Computed values

With r2SCAN meta-GGA, we obtain for MgHg2Te3 (space group Imm2) a unit cell volume (12 atoms) of 417.6 Å³.